Calculated properties

Al3Ga3P2As2Sb2 (Pm), 1 + 1 superlattice; DFT-PBE (remark: doubtful: it includes the strain energy of another functional's geometry); E_f -0.30 eV per atom
monoclinic Sn3S4Se2 (C2/m), sheet, layer number N = 1; r2SCAN+D3(BJ) (remark: doubtful: it includes the strain energy of another functional's geometry); E_f -0.46 eV per atom